Simulation summary

crystal  symmetry  method  remark  magnetic moment [μB per formula unit]
BaPbHf2O6  Fm-3m, No. 225  r2SCAN  -  0.00
Ca2Cu3Mn3Tc8O24  P-4m2, No. 115  r2SCAN+U  the magnetic order is undecided  14.0
Co8Zn3Ge5  Pm-3m, No. 221  r2SCAN  -  5.14
AgPd2GaSe4  Pmmn, No. 59  r2SCAN  -  0.00
TiNi6Be2Ga3  P4mm, No. 99  r2SCAN  the magnetic order is undecided  2.03
Sc3ZrMn8  P1, No. 1  r2SCAN  -  0.65
CoCuAuNi2  P4mm, No. 99  PBEsol  another spin order may be lower  2.50
MgHf2Rh5B2  P4/mbm  PBE  -  0.00
VReSe2Te2  P-6m2  LDA  another spin order may be lower  0.73
RhMn2NiSe8  C2/m  r2SCAN  not the ground state  5.63
Ba2SrH6  P-62m, No. 189  r2SCAN  -  0.00
Tb3CuGeSe7  P6_3, No. 173  HSE06  4f moments left out  0.00
shandite (Ni3Pb2S2)  -  PBE  -  0.00
Co2PdNb4Se12  C2/m, No. 12  r2SCAN+rVV10  -  0.00
CoV  Pm-3m  WC  -  1.85
HfAsTe  Immm, No. 71  r2SCAN+rVV10  -  0.00